Q: What does DFT-r2SCAN give for LiCr4GaC2 (space group Pmma, orthorhombic)?
A: The unit cell volume (16 atoms) is 184.8 Å³.

Q: What does DFT-r2SCAN give for ZnAl3HfN5 (space group P3m1, trigonal)?
A: The unit cell volume is 221.4 Å³ and the number of atoms in the cell is 20.